First-principles data

r2SCAN with HSE06 band edges predicts that a Si-site vacancy (V_Si) in okayamalite (Ca2SiB2O7) (remark: further charges may be stable) has a transition level above valence band (-1/-2) of 2.69 eV, a transition level below conduction band (-1/-2) of 5.03 eV, a transition level above valence band (-2/-3) of 3.83 eV, a transition level below conduction band (-2/-3) of 3.89 eV, a transition level above valence band (-3/-4) of 3.99 eV and a transition level below conduction band (-3/-4) of 3.74 eV.

r²SCAN gives a W-for-Hf substitution (W_Hf) in ordered Hf0.5Zr0.5O2 (Pc) (ordered mixed crystal) (remark: some electrons of W_Hf(-3) may be the host's own; some electrons of W_Hf(-4) may be the host's own) a transition level above valence band (-3/-4) of 4.55 eV.